compound & space group & method & result \\
\hline
TlSe & R-3m, no. 166 & anisotropic Eliashberg theory in r²SCAN & superconducting transition temperature from anisotropic Eliashberg theory with the r2SCAN functional 0.2 K \\
LiPd6ZnIn4 & P-3m1 & DFT-r2SCAN & bandwidth of hyperbolic dispersion 0.00 eV; CIELAB chroma C*ab 27; lightness in CIE L*a*b* colour space 79; color coordinate a* 12; CIE b* 24; minimum plasma energy over polarizations 7.04 eV \\